Computed values

At the r2SCAN meta-GGA level, Ba₄Ag₂O in I4/mmm shows a formation energy of -0.9 eV per atom.